BaMo3O10 (P21/c) | r2SCAN | average QTAIM atomic volume of Ba 24.1 Å³ | average QTAIM atomic volume of Mo 9.1 Å³ | average QTAIM atomic volume of O 14.3 Å³
tetragonal Ta2FePdSn2 (I-42d) | r2SCAN | band gap E_g neglecting spin-orbit coupling (r2SCAN) 0.79 eV
hexagonal Lu8Te (P-62m) | r2SCAN | Lu 5d partial density of states at the Fermi level per eV per Lu atom 0.84 | Lu 4f partial density of states at the Fermi level per eV per Lu atom 0.002 | Te 5s partial density of states at the Fermi level per eV per Te atom 0.013 | Te 5p partial density of states at the Fermi level per eV per Te atom 0.078
Ca2Pd2Ag (Immm), (100) surface, 8.9 Å film | r2SCAN | mean nearest-neighbor separation 2.768 Å | distance between the top and bottom atomic planes of the slab 6.933 Å | minimum interatomic distance 2.648 Å